At the r²SCAN level, a neutral O interstitial in HfTa5W6 (C2/m) (24-atom cell) shows a maximum host-atom displacement of 0.301 Å.
At the r²SCAN level, a neutral O interstitial in VGe2 (I4/mmm) (27-atom cell) shows a maximum host-atom displacement of 0.295 Å.